[HSE06 hybrid DFT] hexagonal BaMnS₃ in P6₃/mmc, no. 194: calculated bandgap energy = 0.62 eV
[r2SCAN meta-GGA] hexagonal Ti₃Ni₂Zn₃ in P6̄2m, no. 189: shear modulus μ = 57 GPa, modulus of elasticity in tension = 150 GPa
[r2SCAN+U] Cs2KMnF6 in I4/mmm: vibrational contribution to the free energy at 50 K = 36 meV per atom, vibrational contribution to the free energy at 100 K = 32 meV per atom, vibrational contribution to the free energy at 200 K = 12 meV per atom, vibrational contribution to the free energy at 298 K = -18 meV per atom, vibrational contribution to the free energy at 600 K = -152 meV per atom, vibrational contribution to the free energy at 1000 K = -388 meV per atom
[r2SCAN+rVV10 with HSE06 band edges] monoclinic LaBi₃Se₆ in P2₁/m, no. 11, Bi self-interstitial, at the chemical potential limit most favorable to the defect (remark: further charges may be stable): formation energy at the VBM for charge state +3 = -1.44 eV, formation energy at the VBM for charge state +2 = -0.52 eV, formation energy at the VBM for charge state +1 = 0.44 eV, formation energy at the VBM for charge state 0 = 2.01 eV